First-principles data

Calculations on Sc4Co2CuZn (space group R-3m) with DFT-r2SCAN yield a wavelength at the reflectance minimum of 420 nm and a R at the reflectance dip of 36 %. With r²SCAN+U, we obtain for NaBaCoF6 (space group #14) a principal EFG component V_zz at the Na site of -0.64 ×10²¹ V/m², an EFG asymmetry (Na) of 0.45, a magnitude of the Na quadrupole coupling constant of 1.60 MHz, a highest-frequency Na NQR line of 0.826 MHz, a principal EFG component V_zz at the Ba site of -9.52 ×10²¹ V/m² and an EFG asymmetry (Ba) of 0.40. Calculations on Sc3ZnAl3Si2 (space group #189) with DFT-r2SCAN yield a Sc 3d partial density of states at the Fermi level per eV per Sc atom of 0.94, a Zn 3d partial density of states at the Fermi level per eV per Zn atom of 0.024, an Al 3p partial density of states at the Fermi level per eV per Al atom of 0.24 and a Si 3p partial density of states at the Fermi level per eV per Si atom of 0.22. With r²SCAN+rVV10, we obtain for C10H5FN2 (space group P-1) a calculated E_g of 2.42 eV.